| compound | space group | method | volume of the conventional unit cell (16 atoms) [Å³] |
|---|---|---|---|
| NbIr<sub>2</sub>Al | Fm-3m | r2SCAN+rVV10 | 243.0 |